Simulation summary

W2MoS5Se (Cm) was studied in rVV10, where its unit-cell volume (Z = 2) equals 343.0 Å³ and its volume per atom equals 19.05 Å³. Within r2SCAN+U, Ba2BiGaO5 (P2_1) is found to have a cell volume of 608.0 Å³ and a number of atoms in the cell of 36. cubic WO3 was studied in CHGNet 0.3.0 (machine-learned potential), where its cell volume V (4 atoms) equals 57.76 Å³. Within DFT-r2SCAN, Ca2Ni6SiB (R-3m) is found to have a cell volume (hexagonal axes, Z = 3) of 418.8 Å³ and a volume per atom of 13.96 Å³. Within HSE06+D3(BJ), C5H8BrIN2OSe (P-1) is found to have a unit cell volume (38 atoms) of 499.2 Å³. Within PBE+D4, BiS3 (R3m) is found to have a unit cell volume (hexagonal axes, 12 atoms) of 289.4 Å³. Ga2Ti2O7 (I4/m) was studied in DFT-r2SCAN, where its volume of the unit cell (88 atoms) equals 991.8 Å³. ZrTa3C4 (Pm-3m) was studied in OFR2, where its unit-cell volume (8 atoms) equals 91.81 Å³ and its volume per atom equals 11.48 Å³. Ag2Zn9Ga (P4/mmm) was studied in DFT-r2SCAN, where its conventional cell volume (Z = 1) equals 179.3 Å³. Within GAM, Ba3Ca2SnS6 (C2) is found to have a unit-cell volume of 714.7 Å³ and a number of atoms in the cell of 24. Within DFT-PBEsol, Sb2S3 (P2_1/m) is found to have a unit cell volume (10 atoms) of 244.1 Å³. Within r2SCAN+rVV10, Zn4Te3S (I-42m) is found to have a unit-cell volume of 410.7 Å³ and a number of formula units Z of 2. Within DFT-PBE, ZrWO4 (F222) is found to have a unit cell volume (24 atoms) of 312.8 Å³. Na6MnCl8 (Fm-3m) was studied in MACE-MPA-0 (machine-learned potential), where its unit cell volume (Z = 4) equals 1464 Å³ and its volume per atom equals 24.40 Å³. Within r2SCAN+SOC, ZrPd2Ag (I4/mmm) is found to have a volume of the unit cell of 133.5 Å³ and a number of formula units Z of 2. Ti2NiAl (I4/mmm) was studied in DFT-r2SCAN, where its volume of the unit cell equals 233.1 Å³ and its number of atoms in the cell equals 16. PbCdSe2 (P4/mmm) was studied in DFT-r2SCAN, where its conventional cell volume (8 atoms) equals 194.3 Å³. Within DFT-HSE06, Be4ZnS5 (I-4m2) is found to have a unit cell volume (Z = 2) of 306.1 Å³ and a volume per atom of 15.30 Å³. Au3SnBi2 (I4/mmm) was studied in DFT (LDA), where its unit cell volume equals 283.8 Å³ and its number of formula units Z equals 2. Within LAK, LaIr3 (R-3m) is found to have a unit cell volume (hexagonal axes, 36 atoms) of 691.2 Å³ and a volume per atom of 19.20 Å³. LaAuPbO (P4/nmm) was studied in optB86b-vdW, where its unit cell volume equals 213.9 Å³ and its number of formula units Z equals 2. Within r2SCAN+rVV10, Be3As2 (I-42d) is found to have a volume of the conventional unit cell (Z = 4) of 293.2 Å³. Within HISS, Fe2CoIr6 (P-31m) is found to have a unit cell volume (Z = 1) of 121.8 Å³. Within DFT-r2SCAN, Sc2MnCuGa4 (Amm2) is found to have a unit cell volume (Z = 2) of 261.9 Å³.